Task: estimate the r²SCAN with HSE06 band edges result for Se substituting for P (Se(P)) in 2-MnP4 (P-1, #2) (Wyckoff 2i, x = 0.3, y = 0.65, z = 0.42, growth conditions giving the defect its lowest formation energy) (remark: further charges may be stable).
Answer: E_form at the VBM (q = +1) 0.42 eV and E_form at the VBM (q = 0) 1.53 eV

Q: What does r²SCAN with HSE06 band edges give for interstitial Cu in Mg2PN3 (Cmc21) (in the growth that favours it most)?
A: The E_form at the VBM (q = +2) is 1.49 eV, the E_form at the VBM (q = +1) is 2.41 eV and the E_form at the VBM (q = -1) is 10.52 eV.

Q: What does r²SCAN with HSE06 band edges give for S substituting for F (S(F)) in AlBa3F9 (Pnma, #62) (Wyckoff 4c, x = 0.36, y = 0.25, z = 0.65, in the chemical potential limit that most favors the defect) (remark: further charges may be stable)?
A: The E_form at the VBM (q = +3) is -6.96 eV, the E_form at the VBM (q = +2) is -3.90 eV, the E_form at the VBM (q = 0) is 1.86 eV and the E_form at the VBM (q = -1) is 6.03 eV.

Task: estimate the r²SCAN with HSE06 band edges result for Ti substituting for Al (Ti(Al)) in 2H-AlAgO2 (equilibrated with the crystal's decomposition phases) (remark: further charges may be stable).
Answer: E_form at the VBM (q = 0) 1.88 eV

Q: What does r²SCAN with HSE06 band edges give for interstitial H (H(i)) in chalcopyrite-type ZnGeP2 (Δμ at the growth limit of lowest defect ΔHf)?
A: The E_form at the VBM (q = +1) is 0.90 eV, the E_form at the VBM (q = 0) is 2.48 eV and the E_form at the VBM (q = -1) is 3.40 eV.

Task: estimate the r²SCAN+rVV10 with HSE06 band edges result for F on Se's site in Ag2CdSnSe3S (Cm) (site 4b at 0.12 0.24 0.74, in the growth that favours it most) (remark: further charges may be stable).
Answer: E_form at the VBM (q = +1) 0.69 eV and E_form at the VBM (q = -1) 2.21 eV

Q: What does r²SCAN with HSE06 band edges give for Ba substituting for K (Ba(K)) in Ruddlesden-Popper Zn2K3F7 (2a site (0, 0, 0), most favorable growth conditions for the defect) (remark: further charges may be stable)?
A: The E_form at the VBM (q = +1) is -3.93 eV.

Task: estimate the r²SCAN with HSE06 band edges result for Li on Hg's site in Mg3HgS4 (Pmn21) (in the growth that favours it most).
Answer: E_form at the VBM (q = +1) 0.96 eV, E_form at the VBM (q = 0) 1.02 eV and E_form at the VBM (q = -1) 1.98 eV

Q: What does r²SCAN with HSE06 band edges give for O on the F site (O(F)) in InBa2O3F (P4/nmm, #129) (Δμ at the growth limit of lowest defect ΔHf) (remark: further charges may be stable)?
A: The E_form at the VBM (q = -1) is 1.12 eV.

Q: What does r²SCAN with HSE06 band edges give for N substituting for S (N(S)) in YPS (Pnma, #62) (Wyckoff 4c, x = 0.01, y = 0.25, z = 0.32, in the chemical potential limit that most favors the defect) (remark: further charges may be stable)?
A: The E_form at the VBM (q = +1) is 3.54 eV and the E_form at the VBM (q = -1) is 2.82 eV.

Task: estimate the r²SCAN with HSE06 band edges result for the O self-interstitial (O(i)) in foordite (Nb2SnO6) (Δμ at the growth limit of lowest defect ΔHf) (remark: further charges may be stable).
Answer: E_form at the VBM (q = 0) 1.88 eV and E_form at the VBM (q = -2) 4.94 eV

Q: What does r²SCAN with HSE06 band edges give for La substituting for Ca (La(Ca)) in CdCa9O10 (C2/m, #12) (4h position, fractional coordinates 0, 0.3, 0.5, optimal growth conditions for forming this defect) (remark: further charges may be stable)?
A: The E_form at the VBM (q = +1) is -2.03 eV and the E_form at the VBM (q = -1) is 7.41 eV.

Task: estimate the r²SCAN with HSE06 band edges result for C substituting for As (C(As)) in chalcopyrite SnBeAs2 (Δμ at the growth limit of lowest defect ΔHf).
Answer: E_form at the VBM (q = 0) 2.85 eV and E_form at the VBM (q = -1) 2.88 eV

Task: estimate the r²SCAN with HSE06 band edges result for Al on Ti's site in Pb4Zr3TiO12 (P1) (in the growth that favours it most).
Answer: E_form at the VBM (q = -1) 1.93 eV

Q: What does r²SCAN with HSE06 band edges give for Be substituting for B (Be(B)) in Sr6YAlB6O18 (R-3, #148) (Δμ at the growth limit of lowest defect ΔHf)?
A: The E_form at the VBM (q = +1) is 1.05 eV, the E_form at the VBM (q = 0) is 2.16 eV and the E_form at the VBM (q = -1) is 3.56 eV.

Task: estimate the r²SCAN with HSE06 band edges result for N substituting for O (N(O)) in Ga6Ca5O14 (Cmc21, #36) (Wyckoff position 8b at (0.13, 0.12, 0.38), most favourable chemical potential limit for the defect) (remark: further charges may be stable).
Answer: E_form at the VBM (q = +3) -1.83 eV, E_form at the VBM (q = +2) -0.99 eV, E_form at the VBM (q = +1) 0.74 eV, E_form at the VBM (q = 0) 2.31 eV and E_form at the VBM (q = -1) 4.88 eV